Simulation summary

Li2 S7 Sr1 Ta2 (I4/mmm, No. 139)
functional: PBE
cell volume (24 atoms): 500.9 Å³

Na2SbBr5 (C2)
functional: r2SCAN+rVV10
cell volume: 498.9 Å³
number of atoms in the cell: 16

B2 Ca1 F2 O3 (P31m, No. 157)
functional: r2SCAN
cell volume (Z = 1): 73.96 Å³

Pt1 S3 Se1 Ti1 (P3m1, No. 156)
functional: r2SCAN+D3(BJ)
cell volume: 116.7 Å³
number of formula units Z: 1

Al1 Ba2 Bi1 Se2 Te3 (P2_1/c, No. 14)
functional: r2SCAN
cell volume: 1259 Å³
number of formula units Z: 4

Cd2 Hg1 S3 (I-4m2, No. 119)
functional: PBEsol
cell volume: 300.5 Å³
number of atoms in the cell: 12
volume per atom: 25.04 Å³

Ba3NiRuO6 (C2/c)
functional: PBE+U
cell volume (44 atoms): 689.9 Å³

24R-SiC
functional: PBEsol
cell volume (hexagonal axes, Z = 24): 496.9 Å³
volume per atom: 10.35 Å³